First-principles data

We ran PET-OMat-S (machine-learned potential) on Al2NiAg3La2 (P3m1, No. 156) and found that its lowest optical phonon at the zone centre (negative if imaginary) is 60.33 cm⁻¹.
We ran r2SCAN meta-GGA on ZnAu4Mg2Ca (R-3m, No. 166) and found that its elastic constant (C11) is 130 GPa, its elastic constant (C12) is 57.3 GPa, its elastic constant (C13) is 52.2 GPa, its elastic constant (C33) is 63.8 GPa, its elastic constant (C44) is 17.0 GPa and its elastic constant (C14) is -13.6 GPa.